Computed values

r2SCAN+rVV10 run on C2H9BKN (space group P21/c) finished: layer thickness between outermost atomic planes = 9.57 angstrom, interlayer distance in the bulk crystal = 10.60 angstrom, shortest interlayer contact = 2.42 angstrom
r2SCAN+rVV10 run on GaSiAsS (space group P3m1) finished: layer thickness between outermost atomic planes = 4.51 angstrom, single-layer strain on separation from the parent crystal = -0.2 %, interlayer distance in the bulk crystal = 7.80 angstrom, shortest interlayer contact = 3.91 angstrom
r2SCAN+rVV10 run on Sr(H₂PO₂)₂ (space group C2/c) finished: layer thickness between outermost atomic planes = 6.08 angstrom, interlayer distance in the bulk crystal = 7.61 angstrom, shortest interlayer contact = 2.23 angstrom